First-principles data

| Compound | Space group | Functional | Result |
|---|---|---|---|
| MgMoO4·H2O | Fddd | r2SCAN | electron self-trapping energy 1.69 eV; electron polaron level below the CBM 4.60 eV; Mo-site electron polaron level below the conduction band edge 4.60 eV |
| CsMoO3(OH) | P2_1/c | r2SCAN | electron self-trapping energy 1.59 eV; electron polaron level below the CBM 3.32 eV; Mo-site electron polaron level below the conduction band edge 3.32 eV |
| cesium ditungstate | C2/c | r2SCAN | electron self-trapping energy 0.94 eV; electron polaron level below the CBM 2.48 eV; W-site electron polaron level below the conduction band edge 2.48 eV |
| cubic disodium tungstate | - | r2SCAN | electron self-trapping energy 1.10 eV; electron polaron level below the CBM 2.43 eV; W-site electron polaron level below the conduction band edge 2.43 eV |
| RbLiWO4 | I-4 | r2SCAN | electron self-trapping energy 0.96 eV; electron polaron level below the CBM 2.46 eV; W-site electron polaron level below the conduction band edge 2.46 eV |
| V2WO8 | Cm | r2SCAN | electron self-trapping energy 0.15 eV; electron polaron level below the CBM 0.70 eV |
| gamma-sodium molybdate | - | r2SCAN | electron self-trapping energy 1.08 eV; electron polaron level below the CBM 2.51 eV; Mo-site electron polaron level below the conduction band edge 2.51 eV |